CsFeO<sub>8</sub>S<sub>2</sub> [P-3m1]; r2SCAN+U; nearest neighbours (S–O) 1.45 Å; nearest neighbours (Fe–O) 1.99 Å; nearest neighbours (Cs–O) 3.18 Å
C<sub>2</sub>GeNb<sub>4</sub>S [P-6m2]; r2SCAN meta-GGA; nearest neighbours (Nb–C) 2.21 Å; nearest neighbours (Nb–S) 2.61 Å; nearest neighbours (Nb–Ge) 2.72 Å
C32H40N2S2 [P-1]; r2SCAN+rVV10; nearest neighbours (C–H) 1.08 Å; nearest neighbours (C–N) 1.33 Å; nearest neighbours (C–C) 1.38 Å; nearest neighbours (C–S) 1.73 Å
MgGa<sub>2</sub>Al<sub>2</sub> intermetallic [C2/c]; r2SCAN meta-GGA; nearest neighbours (Ga–Al) 2.72 Å; nearest neighbours (Mg–Ga) 2.84 Å